Al₂InP₂As (#8)
functional: r2SCAN meta-GGA
unit cell volume: 274.1 Å³
number of formula units Z: 2
volume per atom: 22.85 Å³

AgMoHf₂ (#123)
functional: r2SCAN meta-GGA
volume of the conventional unit cell: 75.74 Å³
number of formula units Z: 1
volume per atom: 18.93 Å³

NiRhAs (#129)
functional: DFT (PBE)
volume of the conventional unit cell: 81.91 Å³
number of formula units Z: 2

ZrCaK₂Se₄ (#15)
functional: r²SCAN+rVV10
cell volume (32 atoms): 880.0 Å³

AgSbTe₂ (#38)
functional: WC
cell volume (8 atoms): 214.9 Å³

CuHg₄ (#139)
functional: r²SCAN+SOC
unit cell volume: 211.9 Å³
number of formula units Z: 2
volume per atom: 21.19 Å³

Zr₂HfPb₃O₉ (#65)
functional: BLYP
volume of the unit cell: 453.6 Å³
number of formula units Z: 2

CuAgBaSb₂ (#129)
functional: HSE12
cell volume (10 atoms): 253.1 Å³

Cd₂Be₂Se₃Te (#5)
functional: DFT (PBEsol)
unit cell volume: 369.3 Å³
number of formula units Z: 2
volume per atom: 23.08 Å³

FeCoAl (Cmmm)
functional: r2SCAN meta-GGA
cell volume (12 atoms): 141.4 Å³

NaCs₃Se (#221)
functional: DFT (PBE)
unit-cell volume: 354.7 Å³
number of atoms in the cell: 5

Zn₂PI (#122)
functional: HSE06 hybrid DFT
volume of the conventional unit cell: 420.2 Å³
number of atoms in the cell: 16
volume per atom: 26.26 Å³

BiSCl (#156)
functional: HSE06+D3
volume of the unit cell (3 atoms): 86.20 Å³

Ga₂O₃ (#148)
functional: SCAN+rVV10
unit-cell volume (hexagonal axes): 301.9 Å³
number of formula units Z: 6

SrAuF (P4/nmm)
functional: r2SCAN meta-GGA
unit-cell volume: 124.6 Å³
number of atoms in the cell: 6
volume per atom: 20.77 Å³

body-centered tetragonal Sn (#139)
functional: PET-MAD-S 1.6 (machine-learned potential)
cell volume (2 atoms): 54.00 Å³

Ca6Ti5GeO18 (P21)
functional: r2SCAN meta-GGA
unit cell volume (Z = 2): 660.6 Å³

W₂Ti₂C₃ (#12)
functional: HISS
cell volume: 153.2 Å³
number of formula units Z: 2

BaH(NH2) (P21/m)
functional: r2SCAN meta-GGA
unit-cell volume (10 atoms): 126.1 Å³

HfCaO (#216)
functional: r2SCAN meta-GGA
volume of the unit cell (48 atoms): 829.4 Å³

GaTi₃Zr₃Hf (#156)
functional: r2SCAN meta-GGA
unit cell volume (16 atoms): 317.1 Å³

scheelite NbLaO₄
functional: DFT (PBE)
unit cell volume: 345.6 Å³
number of formula units Z: 4

Cr₂W (#69)
functional: PET-OMat-S (machine-learned potential)
unit cell volume: 158.0 Å³
number of atoms in the cell: 12

FeCu₂SiS₄ (#121)
functional: r2SCAN meta-GGA
unit cell volume (16 atoms): 285.4 Å³
volume per atom: 17.84 Å³

BaAu2GeS2Se2 (P21212)
functional: DFT (PBEsol)
unit cell volume (Z = 2): 408.2 Å³

Rh₂SrSiGe (#129)
functional: PET-OMat-S (machine-learned potential)
unit cell volume (10 atoms): 184.5 Å³

VTaB₄ (#71)
functional: DFT (PBEsol)
volume of the unit cell: 101.1 Å³
number of formula units Z: 2

Rh₃NiCo₄Ru₄ (#42)
functional: DFT (PBEsol)
volume of the conventional unit cell (Z = 4): 588.7 Å³

ordered Ge₀.₂Si₀.₈C (#156)
functional: PET-OMat-S (machine-learned potential)
cell volume V: 108.2 Å³
number of atoms in the cell: 10

TaFe₂Ca₂N₅ (#12)
functional: r2SCAN meta-GGA
unit cell volume: 240.0 Å³
number of formula units Z: 2
volume per atom: 12.00 Å³

RuLaSi₂ (#63)
functional: HSE12s
unit-cell volume: 302.3 Å³
number of atoms in the cell: 16
volume per atom: 18.90 Å³

Ru₃Ti₃Ge₂Si (#189)
functional: r2SCAN meta-GGA
unit cell volume: 131.1 Å³
number of formula units Z: 1
volume per atom: 14.57 Å³